Q: What does vdW-DF2 give for beta-Li$_3$N?
A: The unit cell volume (Z = 2) is 73.65 Å³.

Q: What does PET-MAD-S 1.6 (machine-learned potential) give for ZnCd$_2$F$_6$ (space group Immm)?
A: The unit cell volume is 218.0 Å³ and the number of formula units Z is 2.

Q: What does r²SCAN+rVV10 give for Al$_2$GaSi$_4$As$_3$ (space group R3m)?
A: The unit cell volume (hexagonal axes) is 648.0 Å³ and the number of atoms in the cell is 30.

Q: What does DFT (PBEsol) give for FrHBr$_2$ (space group C2/m)?
A: The unit cell volume (8 atoms) is 261.8 Å³ and the volume per atom is 32.72 Å³.

Task: estimate the DFT (PBE) result for V$_2$MgB$_6$ (space group R-3m).
Answer: unit cell volume (hexagonal axes) 221.7 Å³ and number of atoms in the cell 27

Task: estimate the PET-OMat-S (machine-learned potential) result for Ti4Al2CN (space group P-31m).
Answer: unit cell volume 327.1 Å³ and number of atoms in the cell 24

Task: estimate the SevenNet-0+D3(BJ) (machine-learned potential) result for ZrTeHI (space group R3m).
Answer: unit cell volume (hexagonal axes, Z = 3) 260.5 Å³

Task: estimate the PET-OMAD-S (machine-learned potential) result for L12 Pt$_3$Sc (space group Pm-3m).
Answer: unit cell volume 61.65 Å³ and number of atoms in the cell 4

Task: estimate the rVV10 result for α-SnO (space group P4/nmm).
Answer: unit cell volume (Z = 2) 74.87 Å³ and volume per atom 18.72 Å³

Q: What does PET-MAD-S 1.6 (machine-learned potential) give for Cu$_4$SrCTe (space group R3m)?
A: The unit cell volume (hexagonal axes, 21 atoms) is 347.5 Å³.

Q: What does DFT (PBEsol) give for Zn$_3$Au$_4$Ti (space group I4$_1$/amd)?
A: The unit cell volume is 501.5 Å³ and the number of formula units Z is 4.

Q: What does HSE06 hybrid DFT give for pyrochlore Y2Ti2O7 (space group Fd-3m)?
A: The unit cell volume (88 atoms) is 1019 Å³ and the volume per atom is 11.58 Å³.

Task: estimate the PBE+D3(BJ) result for ZrPt$_2$S$_5$Se (space group P3m1).
Answer: unit cell volume (Z = 1) 173.4 Å³

Q: What does rev-vdW-DF2 give for PbSnCO (space group P3m1)?
A: The unit cell volume is 76.85 Å³, the number of formula units Z is 1 and the volume per atom is 19.21 Å³.

Task: estimate the r²SCAN+U+rVV10 result for VCs$_2$I$_2$Br$_4$ (space group I4/mmm).
Answer: unit cell volume (18 atoms) 643.5 Å³

Task: estimate the r2SCAN meta-GGA result for Tc2OsC (space group P63/mmc).
Answer: unit cell volume 95.52 Å³ and number of formula units Z 2